First-principles data

LiMg2AlTeSe3 (No. 31) by r2SCAN+rVV10 => net magnetic moment per formula unit 0.00 μB
Mg2SnGeN4 (Pmn21) by r2SCAN+rVV10 => net magnetic moment per formula unit 0.00 μB
potassium copper arsenide K3Cu3As2 (No. 166) by HSE06 => net magnetic moment per formula unit 0.00 μB
In3AlO6 (R3) by r²SCAN => net magnetic moment per formula unit 0.00 μB
iron vanadium oxide FeV2O4 (No. 227) by B3LYP => net magnetic moment per formula unit 8.00 μB
beta-NiH by r²SCAN => net magnetic moment per formula unit 0.00 μB
Sb(TeO3)Cl (No. 62) by r2SCAN+rVV10 => net magnetic moment per formula unit 0.00 μB
BaVH6 (R-3) by optB88-vdW+SOC (remark: another spin order may be lower) => net magnetic moment per formula unit 1.01 μB
cesium molybdenum fluoride Cs3Mo2F9 (No. 160) by r2SCAN+U => net magnetic moment per formula unit 0.00 μB
CoBe4 intermetallic (No. 164) by r²SCAN (remark: the magnetic order is undecided) => net magnetic moment per formula unit 1.8 μB
manganese platinum silver germanide MnPtAgGe (No. 216) by LDA (remark: another spin order may be lower) => net magnetic moment per formula unit 3.98 μB
barium europium rhenium oxide Ba2EuReO6 (No. 225) by r²SCAN => net magnetic moment per formula unit 8.0 μB
GaGeO2 (R-3m) by r²SCAN => net magnetic moment per formula unit 0.00 μB
RhCo7 intermetallic (No. 69) by GGA-PBEsol (remark: another spin order may be lower) => net magnetic moment per formula unit 12.39 μB
Sc2Ta2W3Re2 intermetallic (No. 164) by r2SCAN+rVV10 => net magnetic moment per formula unit 0.00 μB
Be3Mn4Si3O12Te (No. 218) by r2SCAN+U => net magnetic moment per formula unit 0.00 μB
Al2W3O12 (R3) by r²SCAN => net magnetic moment per formula unit 0.00 μB
cesium rubidium oxide Cs3RbO2 (No. 160) by r2SCAN+rVV10 => net magnetic moment per formula unit 0.00 μB
CaThGe3 (Immm) by GGA-PBEsol => net magnetic moment per formula unit 0.00 μB
Ba2O(SeO4) (C2/m) by r2SCAN0 => net magnetic moment per formula unit 0.00 μB
indium zirconium nitride InZr3N5 (No. 6) by r²SCAN => net magnetic moment per formula unit 0.00 μB
lead dysprosium copper selenide PbDyCuSe3 (No. 62) by r²SCAN (remark: 4f moments left out) => net magnetic moment per formula unit 0.00 μB
CoNi3Pt2 intermetallic (No. 12) by r²SCAN => net magnetic moment per formula unit 5.0 μB
Hf2O3Se (No. 12) by r2SCAN+rVV10 => net magnetic moment per formula unit 0.00 μB